First-principles data

ordered Zr₀.₅Ti₁.₅C (P-3m1) | r2SCAN | density of states at the Fermi level: 0.55 per eV per atom